| Compound | Space group | Functional | Result |
|---|---|---|---|
| RbAgPu2Br8 | P2/m, No. 10 | r2SCAN+rVV10 | unit-cell volume (12 atoms) 420.6 Å³ |
| Cu2O (dicopper oxide) | Pn-3m, No. 224 | MACE-MPA-0 (machine-learned potential) | unit-cell volume (Z = 2) 79.04 Å³ |